First-principles data

With r2SCAN meta-GGA, we obtain for high-BaSi2O5 a bulk modulus divided by modulus of rigidity of 1.63, a longitudinal wave speed cL of 5.25 km/s, a transverse sound velocity of 3.05 km/s, a vm of 3.38 km/s, a TD of 406 K and a κph,min of 1.0 W/(m·K).
With r²SCAN+rVV10, we obtain for a-Si0.63Ca0.14Zn0.12B0.11O1.685 (remark: a learned potential made the glass) a high-frequency relative permittivity (ε∞) of 2.40 and an εs of 5.72.
With HSE06 hybrid DFT, we obtain for LiCaAs (Pnma) a calculated band-gap energy of 1.80 eV.
With r²SCAN+U, we obtain for MgMnO(PO4) (Cc) a compression modulus of 118 GPa.
Calculations on Ca3AlSi3 (C2/m) with r2SCAN meta-GGA yield a mean imaginary part of the interband dielectric function from 800 to 2500 nm of 21.
Calculations on Sr2La3ScSn2O12 (R3) with DFT (PBEsol) yield a volume per atom of 14.6 Å³/atom.
Calculations on GdCoC2 (Amm2) with r2SCAN meta-GGA yield a volume magnetization μ0M of 1.66 T and a spin polarisation P(EF) of 32 %.
With DFT (PBEsol), we obtain for CdHgZnSe3 (Cc) (remark: doubtful: differences from other cells or methods may come from unequal k-meshes, smearings or other settings) a compression modulus of 55 GPa.
Calculations on MgRh2Ge2 (I4/mmm) with r2SCAN meta-GGA yield a ρλ along the worst axis of 17.7 ×10⁻¹⁶ Ω m².
With EAM (force field), we obtain for MoPt4 (I4/mmm) an elastic constant C44 of 69.46 GPa, a Poisson's ratio (Hill) of 0.398, a longitudinal sound velocity vl (polycrystalline) of 3.970 km/s, a polycrystalline transverse sound velocity of 1.635 km/s and a Debye temperature from elastic constants of 222.3 K.
With HSE06 hybrid DFT, we obtain for a neutral titanium antisite on the aluminum site in Ti2AlC (R-3m) (28-atom supercell, referenced to the pure elements) (remark: doubtful: it includes the strain energy of another functional's geometry) a defect formation energy of 1.33 eV.
Calculations on hexagonal Ta2GaC(0001) deposited on rhombohedral Bi3Se4(0001) with r²SCAN+rVV10 yield a work of separation of 3.42 J m⁻², a shortest distance across the interface of 2.57 Å and an interfacial contact potential of 0.310 eV.